DFT results

Formula	Symmetry	Functional	Remark	Result
B2 PdCu	-	MS-B86bl	-	cell volume (Z = 1) 26.30 Å³
Ni2GeS3	Cc	r²SCAN	-	cell volume 409.9 Å³; number of formula units Z 4
half-Heusler ScNiSb	F-43m	PBEsol	-	cell volume (12 atoms) 219.4 Å³
monoclinic Mg<sub>3</sub>CuO<sub>4</sub>	Cm, No. 8	LDA	-	cell volume (Z = 4) 344.7 Å³
rhombohedral ZrTi<sub>2</sub>Nb<sub>2</sub>N<sub>5</sub>	R3m, No. 160	PBE	-	cell volume (hexagonal axes, 30 atoms) 317.1 Å³
trigonal ordered CdS<sub>0.75</sub>Se<sub>0.25</sub>	P3m1, No. 156	PBE	-	cell volume 428.3 Å³; number of atoms in the cell 16; volume per atom 26.77 Å³
GeBiTe3	R-3	PBEsol+D3(BJ)	-	cell volume (hexagonal axes, Z = 6) 927.9 Å³; volume per atom 30.93 Å³
tetragonal Ba<sub>2</sub>CaPbF<sub>8</sub>	I4/mmm, No. 139	r²SCAN	-	cell volume 419.3 Å³; number of atoms in the cell 24
triclinic InPuBr<sub>5</sub>	P-1, No. 2	r2SCAN+rVV10	-	cell volume (14 atoms) 470.0 Å³
tetragonal yttrium dicarbide	I4/mmm, No. 139	PBE	-	cell volume (6 atoms) 83.76 Å³
Sn5Ga3	R-3m	SevenNet-0 (machine-learned potential)	doubtful: it relaxed to a cell whose proportions differ from the given one's by over 8%	cell volume (hexagonal axes, Z = 3) 608.2 Å³; volume per atom 25.34 Å³
MgIn2S4	Fd-3m	r²SCAN	-	cell volume 1260 Å³; number of atoms in the cell 56
tetragonal NiCuSn<sub>4</sub>	P4/mmm, No. 123	r²SCAN	-	cell volume (6 atoms) 126.5 Å³
zircon-type LuCrO<sub>4</sub>	-	SevenNet-l3i5 (machine-learned potential)	-	cell volume 310.5 Å³; number of formula units Z 4
cubic Na<sub>2</sub>NiH<sub>6</sub>	Fm-3m, No. 225	r²SCAN	-	cell volume (36 atoms) 348.1 Å³; volume per atom 9.670 Å³
cubic Y<sub>6</sub>SnGeC<sub>2</sub>	Fm-3m, No. 225	MACE-MPA-0 (machine-learned potential)	-	cell volume 920.1 Å³; number of formula units Z 4; volume per atom 23.00 Å³